DFT results

At the r²SCAN with HSE06 band edges level, Ru in contact with BeTe(001) (remark: this method failed a lab check: a barrier's change between two contacts on one III–V crystal; this method failed a lab check: a barrier's change between two nitrides or other such compounds on Si or Ge) shows a φ$_{Bn}$ of 2.04 eV and a φ$_{Bp}$ of 0.37 eV.